Calculated properties

## Tl3AsS4 fangite
r2SCAN+rVV10 results
number of electrons in occupied 3p states per S atom: 4.5
band center ε_3p − E_VBM of occupied S states: -2.30 eV

## F6 Sn1 Zr1 (space group Fm-3m, cubic)
DFT (r2SCAN) results
number of electrons in occupied 2p states per F atom: 5.6
band center ε_2p − E_VBM of occupied F states: -3.89 eV

## Au2 Mn2 Pd2 Pt1 (space group C2/m, monoclinic)
DFT (r2SCAN) results
number of electrons in occupied 3d states per Mn atom: 5.4
occupied Mn 3d band centre relative to E_F: -3.42 eV
number of electrons in occupied 4d states per Pd atom: 9.4
occupied Pd 4d band centre relative to E_F: -2.84 eV
number of electrons in occupied 5d states per Pt atom: 9.2
occupied Pt 5d band centre relative to E_F: -3.18 eV

## Au1 C2 In1 Nb4 (space group P-6m2, hexagonal)
DFT (r2SCAN) results
number of electrons in occupied 4d states per Nb atom: 4.1
occupied Nb 4d band centre relative to E_F: -3.12 eV
number of electrons in occupied 5d states per Au atom: 9.5
occupied Au 5d band centre relative to E_F: -4.75 eV
number of electrons in occupied 5s states per In atom: 1.1
occupied In 5s band centre relative to E_F: -5.97 eV

## B2 Rh2 Sr1 (space group I4/mmm, tetragonal)
DFT (r2SCAN) results
number of electrons in occupied 4d states per Rh atom: 8.2
occupied Rh 4d band centre relative to E_F: -3.68 eV
number of electrons in occupied 2p states per B atom: 2.4
occupied B 2p band centre relative to E_F: -3.76 eV

## HfCoNiSn (space group F-43m)
DFT (r2SCAN) results
number of electrons in occupied 5d states per Hf atom: 3.3
occupied Hf 5d band centre relative to E_F: -3.20 eV
number of electrons in occupied 3d states per Co atom: 7.9
occupied Co 3d band centre relative to E_F: -2.59 eV
number of electrons in occupied 3d states per Ni atom: 8.9
occupied Ni 3d band centre relative to E_F: -2.43 eV

## Li2 Se6 U1 Zr2 (space group C2/m, monoclinic)
DFT (r2SCAN) results
number of electrons in occupied 6d states per U atom: 2.4
number of electrons in occupied 5f states per U atom: 3.0
occupied U 5f band centre relative to E_F: -1.00 eV
number of electrons in occupied 4d states per Zr atom: 2.7
number of electrons in occupied 4p states per Se atom: 4.6
occupied Se 4p band centre relative to E_F: -3.81 eV

## Au8 Sn1 Zn2 (space group C2/m, monoclinic)
DFT (r2SCAN) results
number of electrons in occupied 5d states per Au atom: 9.8
occupied Au 5d band centre relative to E_F: -4.64 eV
number of electrons in occupied 3d states per Zn atom: 10
occupied Zn 3d band centre relative to E_F: -7.76 eV
number of electrons in occupied 5s states per Sn atom: 1.8
occupied Sn 5s band centre relative to E_F: -7.05 eV

## S1 Sc2 (space group P6_3/mmc, hexagonal)
DFT (r2SCAN) results
number of electrons in occupied 3d states per Sc atom: 1.9
occupied Sc 3d band centre relative to E_F: -1.91 eV
number of electrons in occupied 3p states per S atom: 4.8
occupied S 3p band centre relative to E_F: -4.94 eV

## C13H14O7 (space group C2/c, monoclinic)
r2SCAN+rVV10 results
number of electrons in occupied 2p states per C atom: 2.7
band center ε_2p − E_VBM of occupied C states: -5.00 eV
number of electrons in occupied 1s states per H atom: 0.5
band center ε_1s − E_VBM of occupied H states: -6.83 eV
number of electrons in occupied 2p states per O atom: 4.8
band center ε_2p − E_VBM of occupied O states: -4.84 eV

## Co4 Hf1 In1 (space group F-43m, cubic)
DFT (r2SCAN) results
number of electrons in occupied 5d states per Hf atom: 3.3
occupied Hf 5d band centre relative to E_F: -2.84 eV
number of electrons in occupied 3d states per Co atom: 7.7
occupied Co 3d band centre relative to E_F: -2.73 eV
number of electrons in occupied 5s states per In atom: 1.2
occupied In 5s band centre relative to E_F: -7.09 eV

## B1 Fe2 W1 (space group Cmcm, orthorhombic)
DFT (r2SCAN) results
number of electrons in occupied 5d states per W atom: 5.0
occupied W 5d band centre relative to E_F: -3.34 eV
number of electrons in occupied 3d states per Fe atom: 6.7
occupied Fe 3d band centre relative to E_F: -2.87 eV
number of electrons in occupied 2p states per B atom: 2.8
occupied B 2p band centre relative to E_F: -4.65 eV